Calculated properties

1. Ta2Ru5ZnB2 (tantalum ruthenium zinc boride) [P4/mbm]: r²SCAN interband part of Im ε(ω) at a photon energy of 3 eV 24, interband part of Im ε(ω) at a photon energy of 5 eV 14